DFT results

r2SCAN+rVV10 predicts that CuP10 (space group P-1) has a bulk over shear modulus of 1.34, a longitudinal sound speed of 4.55 km/s, a transverse sound speed of 2.78 km/s, a mean sound speed of 3.07 km/s, a Debye temperature of 335 K and a minimum lattice thermal conductivity of 0.76 W/(m K).
r2SCAN predicts that TiMn$_2$Al$_5$ (space group I4/mmm, no. 139) (remark: metallic, and in good metals electrons carry most of the heat) has a bulk over shear modulus of 1.18, a longitudinal sound speed of 7.56 km/s, a transverse sound speed of 4.77 km/s, a mean sound speed of 5.25 km/s, a Debye temperature of 640 K and a minimum lattice thermal conductivity of 1.6 W/(m K).
r2SCAN+rVV10 predicts that La$_3$As$_2$S (space group Immm, no. 71) (remark: metallic, and in good metals electrons carry most of the heat) has a bulk over shear modulus of 1.69, a longitudinal sound speed of 4.81 km/s, a transverse sound speed of 2.77 km/s, a mean sound speed of 3.07 km/s, a Debye temperature of 301 K and a minimum lattice thermal conductivity of 0.62 W/(m K).
r2SCAN+U gives MnVP$_2$O$_7$ (space group C2, no. 5) a bulk over shear modulus of 2.24, a longitudinal sound speed of 7.48 km/s, a transverse sound speed of 3.96 km/s, a mean sound speed of 4.42 km/s, a Debye temperature of 586 K and a minimum lattice thermal conductivity of 1.7 W/(m K).
r2SCAN gives BaNiAs (space group P2$_1$3, no. 198) (remark: metallic, and in good metals electrons carry most of the heat) a bulk over shear modulus of 2.40, a longitudinal sound speed of 4.03 km/s, a transverse sound speed of 2.09 km/s, a mean sound speed of 2.33 km/s, a Debye temperature of 243 K and a minimum lattice thermal conductivity of 0.56 W/(m K).
r2SCAN+U predicts that Li$_4$Mn$_3$V(PO$_4$)$_4$ (space group Pm, no. 6) has a bulk over shear modulus of 1.90, a longitudinal sound speed of 6.77 km/s, a transverse sound speed of 3.77 km/s, a mean sound speed of 4.19 km/s, a Debye temperature of 567 K and a minimum lattice thermal conductivity of 1.6 W/(m K).
r2SCAN predicts that AgScSbS4 (space group Imma) (remark: metallic, and in good metals electrons carry most of the heat) has a bulk over shear modulus of 3.15, a longitudinal sound speed of 4.78 km/s, a transverse sound speed of 2.26 km/s, a mean sound speed of 2.54 km/s, a Debye temperature of 268 K and a minimum lattice thermal conductivity of 0.65 W/(m K).
r2SCAN predicts that Mg$_2$AgAu$_4$Al (space group R$\bar{3}$m, no. 166) (remark: metallic, and in good metals electrons carry most of the heat) has a bulk over shear modulus of 4.19, a longitudinal sound speed of 3.50 km/s, a transverse sound speed of 1.49 km/s, a mean sound speed of 1.68 km/s, a Debye temperature of 195 K and a minimum lattice thermal conductivity of 0.54 W/(m K).